First-principles data

## BiO2 (C2/c, #15)
DFT-r2SCAN results
conduction band edge slope dE_c/dT at 300 K with fixed lattice parameters: -0.21 meV/K
fixed-lattice zero-point renormalisation of the conduction band edge: -149 meV
fixed-lattice ΔE_CBM(300 K): -180 meV

## wurtzite-stannite Cu2HgSiS4
DFT-r2SCAN results
temperature derivative of the valence band maximum energy at 300 K without thermal expansion: 0.04 meV/K
VBM ZPR (fixed lattice): 28 meV
valence band edge shift at 300 K (fixed lattice): 32 meV